r2SCAN gives Zr6Cu5Al (space group Immm) a ħω_p of 2.46 eV, a Fermi velocity vF (rms) of 2.39 ×10⁵ m/s, a product of resistivity and mean free path of 21.6 ×10⁻¹⁶ Ω m², a minimum plasma frequency of 2.26 eV, a plasma frequency along the direction where it is highest of 2.71 eV and a resistivity–mean free path product along the best axis of 18.1 ×10⁻¹⁶ Ω m².
r2SCAN predicts that CaNiGa3 (space group Cmcm) has a ħω_p of 4.15 eV, a Fermi velocity vF (rms) of 6.50 ×10⁵ m/s, a product of resistivity and mean free path of 19.5 ×10⁻¹⁶ Ω m², a minimum plasma frequency of 3.97 eV, a plasma frequency along the direction where it is highest of 4.40 eV and a resistivity–mean free path product along the best axis of 18.4 ×10⁻¹⁶ Ω m².
r2SCAN predicts that NbPdAl (space group Cmcm) has a ħω_p of 5.55 eV, a Fermi velocity vF (rms) of 5.77 ×10⁵ m/s, a product of resistivity and mean free path of 10.1 ×10⁻¹⁶ Ω m², a minimum plasma frequency of 4.00 eV, a plasma frequency along the direction where it is highest of 6.38 eV and a resistivity–mean free path product along the best axis of 7.80 ×10⁻¹⁶ Ω m².
r2SCAN+rVV10 predicts that La4SnBiSe2 (space group P2/m) has a ħω_p of 3.02 eV, a Fermi velocity vF (rms) of 5.97 ×10⁵ m/s, a product of resistivity and mean free path of 32.3 ×10⁻¹⁶ Ω m², a minimum plasma frequency of 2.98 eV, a plasma frequency along the direction where it is highest of 3.04 eV and a resistivity–mean free path product along the best axis of 31.5 ×10⁻¹⁶ Ω m².
r2SCAN predicts that ScTiC₂ (space group P6₃/mmc) has a ħω_p of 3.85 eV, a Fermi velocity vF (rms) of 4.49 ×10⁵ m/s, a product of resistivity and mean free path of 15.1 ×10⁻¹⁶ Ω m², a minimum plasma frequency of 3.51 eV, a plasma frequency along the direction where it is highest of 4.46 eV and a resistivity–mean free path product along the best axis of 11.3 ×10⁻¹⁶ Ω m².
r2SCAN+rVV10 predicts that MoSb (space group P4/nmm) has a ħω_p of 4.46 eV, a Fermi velocity vF (rms) of 5.76 ×10⁵ m/s, a product of resistivity and mean free path of 15.1 ×10⁻¹⁶ Ω m², a minimum plasma frequency of 1.41 eV, a plasma frequency along the direction where it is highest of 5.37 eV and a resistivity–mean free path product along the best axis of 10.5 ×10⁻¹⁶ Ω m².
r2SCAN predicts that La₂YPt₂AgIn₃ (space group Amm2) has a ħω_p of 3.42 eV, a Fermi velocity vF (rms) of 4.75 ×10⁵ m/s, a product of resistivity and mean free path of 22.1 ×10⁻¹⁶ Ω m², a minimum plasma frequency of 2.33 eV, a plasma frequency along the direction where it is highest of 4.90 eV and a resistivity–mean free path product along the best axis of 11.2 ×10⁻¹⁶ Ω m².
r2SCAN predicts that ZrTi (space group Amm2) has a ħω_p of 2.31 eV, a Fermi velocity vF (rms) of 2.27 ×10⁵ m/s, a product of resistivity and mean free path of 23.0 ×10⁻¹⁶ Ω m², a minimum plasma frequency of 2.08 eV, a plasma frequency along the direction where it is highest of 2.47 eV and a resistivity–mean free path product along the best axis of 19.8 ×10⁻¹⁶ Ω m².
r2SCAN predicts that BaTl₃ (space group Cmcm) has a ħω_p of 4.36 eV, a Fermi velocity vF (rms) of 7.04 ×10⁵ m/s, a product of resistivity and mean free path of 19.8 ×10⁻¹⁶ Ω m², a minimum plasma frequency of 1.72 eV, a plasma frequency along the direction where it is highest of 5.60 eV and a resistivity–mean free path product along the best axis of 11.8 ×10⁻¹⁶ Ω m².
r2SCAN gives La₃MgSn₁₂ (space group P4/mmm) a ħω_p of 5.43 eV, a Fermi velocity vF (rms) of 7.50 ×10⁵ m/s, a product of resistivity and mean free path of 13.6 ×10⁻¹⁶ Ω m², a minimum plasma frequency of 5.41 eV, a plasma frequency along the direction where it is highest of 5.44 eV and a resistivity–mean free path product along the best axis of 13.6 ×10⁻¹⁶ Ω m².
r2SCAN predicts that BaPt₂GaSi (space group P4/nmm) has a ħω_p of 4.32 eV, a Fermi velocity vF (rms) of 4.69 ×10⁵ m/s, a product of resistivity and mean free path of 13.2 ×10⁻¹⁶ Ω m², a minimum plasma frequency of 2.86 eV, a plasma frequency along the direction where it is highest of 4.89 eV and a resistivity–mean free path product along the best axis of 10.2 ×10⁻¹⁶ Ω m².
r2SCAN gives Ca₃Cu₂Ga₂ (space group Pbcm) a ħω_p of 1.93 eV, a Fermi velocity vF (rms) of 2.63 ×10⁵ m/s, a product of resistivity and mean free path of 37.7 ×10⁻¹⁶ Ω m², a minimum plasma frequency of 1.48 eV, a plasma frequency along the direction where it is highest of 2.47 eV and a resistivity–mean free path product along the best axis of 24.9 ×10⁻¹⁶ Ω m².